Crystal  Symmetry  Theory  Remark  Result
SrPdAs  P63/mmc  DFT (r2SCAN)  -  resistivity times mean free path along worst axis 92.2 ×10⁻¹⁶ Ω m²
AgGa4  Imma  DFT (r2SCAN)  -  plasma frequency 8.04 eV; rms Fermi velocity 11.1 ×10⁵ m/s; resistivity times mean free path 8.95 ×10⁻¹⁶ Ω m²; lowest plasma frequency 7.35 eV; highest plasma frequency 8.77 eV; resistivity times mean free path along best axis 8.07 ×10⁻¹⁶ Ω m²
CaMg9Ag3  C2/m  DFT (r2SCAN)  -  electrons per atom (filled shells, Ag 4d) 9.9; band centre from the Fermi level (filled shells, Ag 4d) -5.31 eV
CaLaGa4  Immm  DFT (r2SCAN)  -  electrons per atom (filled shells, Ga 4p) 2.4; band centre from the Fermi level (filled shells, Ga 4p) -2.35 eV
MgScPtRh  F-43m  optPBE-vdW  without LO-TO splitting  highest zone-center phonon frequency 287 cm⁻¹
Fr2K(CO3)2  C2/m  DFT (r2SCAN)  -  resistivity times mean free path along worst axis 179 ×10⁻¹⁶ Ω m²; spin polarisation of current -100 %
Y2AlVO6  P21/c  r2SCAN+U  -  mean on site force constant (Y) 225 N/m; mean on site force constant (Al) 299 N/m; mean on site force constant (V) 354 N/m; mean on site force constant (O) 207 N/m
TiVFe4  F-43m  r2SCAN with spin–orbit coupling  -  spin magnetisation 0.85 T
cubic LiZn (111) deposited on orthorhombic Sn2S3 (001)  -  r2SCAN+rVV10  this method failed a lab check: work of separation  work of separation 1.01 J/m²
Hg2Ni2OF6  Fd-3m  r2SCAN+rVV10  -  largest atomic moment 1.70 μB; magnetisation 0.00 T; lead of parallel spins over the best other order -24 meV per magnetic atom
NiPtO2  R-3m  r2SCAN+U  -  states at the Fermi level per eV per atom of its element (Ni 3d) 0.19; states at the Fermi level per eV per atom of its element (Pt 5d) 0.56; states at the Fermi level per eV per atom of its element (O 2p) 0.27
Rb2LiLuBr6  Fm-3m  hybrid DFT (HSE06)  -  theoretical band gap 5.6 eV